First-principles data

formula  space group  functional  remark  result
intermetallic MnAu6Zn  C2/m, #12  r2SCAN  -  crystal density 16.1 g cm⁻³
chromium tungsten fluoride CrWF6  R32, #155  r2SCAN+U  -  crystal density 5.63 g cm⁻³; E_compound − E_competing phases 6 meV/atom
As1 B3 O6  P2_12_12_1, #19  r2SCAN+rVV10  -  crystal density 2.63 g cm⁻³; E_compound − E_competing phases 56 meV/atom; atomization energy per atom 6.11 eV atom⁻¹
Mn3Ga2O8  C2/m  r2SCAN  -  crystal density 5.11 g cm⁻³; E_compound − E_competing phases 20 meV/atom; atomization energy per atom 4.98 eV atom⁻¹
amorphous In39Zn32Sn29 oxide  -  r2SCAN+rVV10  a learned potential made the glass  mass per unit volume 6.460 g cm⁻³; Young's modulus of elasticity 107.514 GPa; mean cationic coordination number ⟨CN⟩ 5.310; mean bond length ⟨d⟩ 2.087 angstrom; ΔE_form -1.713 eV atom⁻¹
Cr1 S23 Sc24 Se24  P1, #1  r2SCAN  -  crystal density 4.12 g cm⁻³; E_compound − E_competing phases 131 meV/atom; atomization energy per atom 4.84 eV atom⁻¹; N(EF) 0.06 per eV per atom
GdCuGe24Si32BP5  P1  r2SCAN  -  crystal density 3.79 g cm⁻³; E_compound − E_competing phases 123 meV/atom; atomization energy per atom 4.25 eV atom⁻¹
B11 Si1 Zr6  P-62m, #189  r2SCAN  -  crystal density 5.95 g cm⁻³; E_compound − E_competing phases 80 meV/atom; atomization energy per atom 6.89 eV atom⁻¹; N(EF) 0.17 per eV per atom